According to PBEsol+DMFT at 600 K with a fixed double counting, paramagnetic, ScFeGe (P-62m) (double counting: fixed, kelvin: 600) has a paramagnet's gap by DMFT of 0.0 eV, a mass enhancement by DMFT of 2.60, an electronic heat capacity coefficient γ by DMFT, per formula unit of 31.9 mJ/(mol K²), a paramagnet's largest lasting local moment along one axis by DMFT of 1.40 μB and a largest instantaneous local moment along one axis by DMFT of 2.17 μB.
According to PBEsol+DMFT at 600 K with a fixed double counting, paramagnetic, ZrFe5Si3 (P4/mmm) has a paramagnet's gap by DMFT of 0.0 eV, a largest instantaneous local moment along one axis by DMFT of 2.33 μB and a paramagnet's largest lasting local moment along one axis by DMFT of 1.84 μB.